Crystal  Symmetry  Theory  TDDFT reflectance at 58.4 nm [%]  TDDFT reflectance at 30.4 nm [%]  Inverse absorption coefficient α⁻¹ at 58.4 nm from time-dependent density functional theory [nm]  Inverse absorption coefficient α⁻¹ at 30.4 nm from time-dependent density functional theory [nm]
Li2Mo3Ir15  C2/m  DFT-r2SCAN  31.3  2.36  3.9  10.6